r2SCAN on a learned potential's paths predicts that F vacancy diffusion in tysonite LaF₃ [P3̄c1] (ion charge: -1, path: the easiest that leads in all three directions) has a 3D migration barrier of 0.11 eV.

r2SCAN on a learned potential's paths predicts that interstitial Mg diffusion in rutile MgF₂ [P4₂/mnm] (ion charge: 2, path: the easiest that leads in all three directions) has a 3D migration barrier of 0.54 eV.